Simulation summary

Compound & Space group & Method & Result \\
\hline
ordered CuIn$_{1.5}$Al$_{0.5}$ & #160 & r²SCAN & unit cell volume (hexagonal axes) 350.5 Å³; number of atoms in the cell 18 \\
IrSi & Pm-3m & r²SCAN & unit-cell volume (Z = 1) 26.56 Å³ \\
ScIn$_2$Ga$_2$N$_5$ & #44 & BEEF-vdW & unit cell volume 282.9 Å³; number of atoms in the cell 20; volume per atom 14.14 Å³ \\
Pb2FeIF6 & P321 & r2SCAN+U & volume of the unit cell (10 atoms) 214.7 Å³; volume per atom 21.47 Å³ \\
LiFePO$_4$ (lithium iron phosphate) & #62 & rVV10 & volume of the conventional unit cell (Z = 4) 295.4 Å³ \\
InNbC$_2$ & #186 & MACE-MPA-0+D3(BJ) (machine-learned potential) & volume of the conventional unit cell (8 atoms) 123.2 Å³ \\
distorted 1T-niobium ditelluride & - & PBE+D3(BJ) & cell volume 450.6 Å³; number of atoms in the cell 18 \\
ordered Sn$_{0.3125}$Ge$_{0.625}$Si$_{0.0625}$ & #156 & MACE-MPA-0 (machine-learned potential) & volume of the conventional unit cell (16 atoms) 427.2 Å³ \\
LuGe$_2$ & #63 & r²SCAN & unit cell volume (12 atoms) 239.5 Å³ \\
SiCO$_4$ & #5 & GGA-PBEsol & volume of the conventional unit cell (Z = 4) 323.4 Å³ \\
In$_4$PAsBi$_2$ & #38 & optPBE-vdW & volume of the conventional unit cell 546.2 Å³; number of formula units Z 2 \\
SnI2 & Pnma & r2SCAN+rVV10 & unit cell volume 477.2 Å³; number of formula units Z 4 \\